Simulation summary

formula; space group; theory; result
Y2ZrN2S2; Cmce; r2SCAN+rVV10; unit-cell volume (28 atoms) 491.7 Å³
CaAlSi; P63/mmc; r2SCAN; "unit-cell volume 133.9 Å³; number of atoms in the cell 6"
Rh3BO6; Pnma; r2SCAN; unit cell volume (Z = 4) 391.6 Å³
La6FeCoC8; P-1; PBEsol; volume of the unit cell (16 atoms) 262.5 Å³
Co2CuAl; P4/mmm; PET-OMat-S (machine-learned potential); "unit cell volume (4 atoms) 45.58 Å³; volume per atom 11.40 Å³"
Zr4CuInN2; P-6m2; r2SCAN; unit cell volume (Z = 1) 132.0 Å³
TiGe2O6; Pbcn; r2SCAN; unit cell volume (36 atoms) 346.0 Å³
Zr4CN3; Pm-3m; PBEsol; "unit cell volume 96.26 Å³; number of atoms in the cell 8"
perovskite BaZrS3; -; RPBE; "cell volume V 520.2 Å³; number of atoms in the cell 20"
Hf3ZrCN3; Pm-3m; PET-OMAD-S (machine-learned potential); unit-cell volume (Z = 1) 93.38 Å³
CuZnP2O7; C2/c; HSE06; cell volume V (Z = 4) 481.9 Å³
PtAu; P4/mmm; PET-OMAD-S (machine-learned potential); cell volume (2 atoms) 31.76 Å³